{"compound": "ScSbTe3", "space_group": "Pnma", "system": "Zr on Sc's site", "method": "r2SCAN+rVV10 with HSE06 band edges", "E_ZPL (hole capture, initial charge 0) [eV]": 0.95, "reorganisation energy λ for hole capture by a centre of charge 0 [eV]": 0.13, "luminescence peak if a centre of charge 0 captures a hole radiatively [eV]": 0.82, "photoluminescence linewidth at 300 K for recombination of a valence-band hole with the defect in charge state 0 [eV]": 0.19}
{"compound": "lead titanium oxide", "space_group": "C2/c", "system": "nickel dopant on a titanium site, on the 4e position, fractional coordinates 0, 0.7, 0.25", "method": "r2SCAN with HSE06 band edges", "remark": "further charges may be stable", "ZPL (e⁻ capture at q = -1) [eV]": 2.12, "lattice reorganization energy λ (e⁻ capture, initial q = -1) [eV]": 1.08, "⟨ħω⟩ (e⁻ capture, initial q = -1) [meV]": 58, "lower bound on the electron–phonon coupling strength (Huang–Rhys S) for electron capture at defect charge -1": 18.6, "peak emission energy Eem for electron capture at charge -1 (if radiative) [eV]": 1.04}
{"compound": "ErFMoO₄", "space_group": "P2₁/c", "system": "sulfur dopant on a fluorine site", "method": "r2SCAN with HSE06 band edges", "remark": "further charges may be stable", "E_ZPL (hole capture, initial charge -1) [eV]": 3.13, "reorganisation energy λ for hole capture by a centre of charge -1 [eV]": 1.15, "mean phonon energy of the q → q + 1 hole-capture transition with q = -1 [meV]": 46, "lower bound on the electron–phonon coupling strength (Huang–Rhys S) for hole capture at defect charge -1": 25.2, "classical NMP hole-capture barrier (initial charge state -1) [eV]": 0.85, "luminescence peak if a centre of charge -1 captures a hole radiatively [eV]": 1.98}
{"compound": "AgK₅O₂S", "space_group": "P4/mmm", "system": "nitrogen dopant on an oxygen site", "method": "r2SCAN+rVV10 with HSE06 band edges", "E_ZPL (hole capture, initial charge -1) [eV]": 2.32, "reorganisation energy λ for hole capture by a centre of charge -1 [eV]": 0.58, "mean phonon energy of the q → q + 1 hole-capture transition with q = -1 [meV]": 42, "lower bound on the electron–phonon coupling strength (Huang–Rhys S) for hole capture at defect charge -1": 13.7, "classical NMP hole-capture barrier (initial charge state -1) [eV]": 1.31, "luminescence peak if a centre of charge -1 captures a hole radiatively [eV]": 1.74}